Computed values

compound  symmetry  theory  remark  Sc3RuPt2–Zr3RuPt2 mixing energy (P4/mmm endmembers as reference) [meV per atom]
Zr3Sc3Ru2Pt4  No. 139  HSE06 hybrid DFT  doubtful  -5.011